Task: estimate the r2SCAN+rVV10 shifted to the HSE06 gap result for Fr₂YbI₄ (I4/mmm, #139).
Answer: ordinary refractive index at 589 nm 1.82 and refractive index along the c axis at 589 nm 1.79